{"compound": "Pb2LuSbO6", "space_group": "C2", "method": "r²SCAN+rVV10", "unit cell volume [Å³]": 279.2, "number of formula units Z": 2, "volume per atom [Å³]": 13.96}
{"compound": "Zr3SnN", "space_group": "Cmcm", "method": "MACE-MPA-0 (machine-learned potential)", "conventional cell volume (20 atoms) [Å³]": 365.5, "volume per atom [Å³]": 18.27}
{"compound": "orthorhombic AlBNP", "space_group": "Pmm2", "method": "GGA-PBEsol", "conventional cell volume (4 atoms) [Å³]": 44.32, "volume per atom [Å³]": 11.08}
{"compound": "trigonal RbAgMn₂Br₈", "space_group": "P3̄", "method": "r²SCAN+U+rVV10", "volume of the unit cell [Å³]": 360.6, "number of atoms in the cell": 12, "volume per atom [Å³]": 30.05}
{"compound": "monoclinic Rb₂ThAu₂S₄", "space_group": "C2/m", "method": "r²SCAN", "conventional cell volume (Z = 2) [Å³]": 483.6}
{"compound": "rhombohedral W₂TaVC₄", "space_group": "R3̄m", "method": "MACE-MPA-0 (machine-learned potential)", "cell volume V (hexagonal axes, 24 atoms) [Å³]": 245.8}
{"compound": "trigonal Cs₂Ni₂As₂O₃(AsO₄)₂", "space_group": "P3", "method": "r²SCAN+U", "unit-cell volume [Å³]": 327.0, "number of atoms in the cell": 19, "volume per atom [Å³]": 17.21}
{"compound": "trigonal Cd₃S₂Se", "space_group": "P3m1", "method": "GGA-PBEsol", "cell volume V [Å³]": 311.1, "number of formula units Z": 2}
{"compound": "orthorhombic Hg₅S₄Se", "space_group": "Immm", "method": "PET-MAD-S 1.6 (machine-learned potential)", "unit cell volume (20 atoms) [Å³]": 435.2}
{"compound": "Ni2RhSi6", "space_group": "Cmmm", "method": "r²SCAN", "unit-cell volume [Å³]": 242.6, "number of atoms in the cell": 18, "volume per atom [Å³]": 13.48}
{"compound": "WMoS2Te2", "space_group": "Pm", "method": "rev-vdW-DF2", "unit cell volume [Å³]": 127.9, "number of formula units Z": 1}
{"compound": "cubic cobaltous sulfide", "space_group": "F4̄3m", "method": "r²SCAN+rVV10", "unit cell volume (Z = 4) [Å³]": 149.6}
{"compound": "orthorhombic Ca₃CdO₄", "space_group": "Pmmm", "method": "GGA-PBEsol", "conventional cell volume (Z = 1) [Å³]": 106.7}
{"compound": "monoclinic C₂H₆Cd", "space_group": "P2₁/c", "method": "r²SCAN+rVV10", "unit cell volume (36 atoms) [Å³]": 356.5}
{"compound": "triclinic Sc₂SnO₅", "space_group": "P1̄", "method": "r²SCAN+rVV10", "cell volume V [Å³]": 370.9, "number of formula units Z": 4, "volume per atom [Å³]": 11.59}
{"compound": "tetragonal LaScPd", "space_group": "P4/nmm", "method": "r²SCAN", "conventional cell volume [Å³]": 151.3, "number of atoms in the cell": 6}